Simulation summary

In experiments on HgGa2Te4 (I-4), the density is 6.42 g/cm³ (tetragonal defect chalcopyrite type, directly measured density). defect chalcopyrite HgGa2Te4 [I-4] was studied in r²SCAN+rVV10, where its shear modulus of elasticity equals 18.7 GPa, its Young's modulus E equals 47.3 GPa, its transverse contraction ratio equals 0.27, its crystal density equals 6.34 g/cm^3, its bulk modulus (K) equals 33.7 GPa and its A^U equals 0.92.

The (001) surface of Sc4TiN4 [I4/m] (ending in Sc4TiN4 over Sc4TiN4) was studied in r2SCAN meta-GGA, where its specific surface energy equals 1.37 J m-2.

MnCo3Ga2 [Cmmm] was studied in DFT (PBEsol), where its DOS within ~0.2 eV of E_F equals 0.546 states/eV per atom, its spin polarization ratio near the Fermi energy equals 50.25 %, its G_Hill equals 85.45 GPa, its Hill-averaged Young's modulus equals 224.9 GPa, its maximum local spin moment equals 2.818 μB and its isotropic Poisson ratio (VRH) equals 0.316.

Within r²SCAN+rVV10, orthorhombic Ag2HgSiSe4 [#31] is found to have an average volume per atom of 25.3 Å3/atom.